## manganese(IV) selenite in #14, start: r²SCAN
G₀W₀@r²SCAN results
band gap by G0W0 from r2SCAN: 3.34 eV
least direct gap within one spin by G0W0 from r2SCAN: 3.47 eV
splitting of the conduction edge between the spins by G0W0 from r2SCAN: 0.44 eV
splitting of the valence edge between the spins by G0W0 from r2SCAN: 0.48 eV

## α-quartz-type iron(III) phosphate, start: r²SCAN
G₀W₀@r²SCAN results
band gap by G0W0 from r2SCAN: 4.51 eV
least direct gap within one spin by G0W0 from r2SCAN: 4.53 eV
splitting of the conduction edge between the spins by G0W0 from r2SCAN: 0.00 eV
splitting of the valence edge between the spins by G0W0 from r2SCAN: 0.00 eV